First-principles data

1. cubic Laves phase TiCo<sub>2</sub>: r2SCAN meta-GGA Curie temperature 875 K, T<sub>MFA</sub> 1230 K, Weiss temperature θ<sub>W</sub> 1230 K, magnon bandwidth 881 meV
2. NbRu (space group P4/mmm): r2SCAN meta-GGA Curie temperature 106 K, T<sub>MFA</sub> 131 K, Weiss temperature θ<sub>W</sub> 131 K, magnon bandwidth 237 meV
3. KMnVBr<sub>6</sub> (space group C2/c): r2SCAN+U+rVV10 Curie temperature 8.3 K, T<sub>MFA</sub> 24 K, Weiss temperature θ<sub>W</sub> 16 K, magnon bandwidth 8.9 meV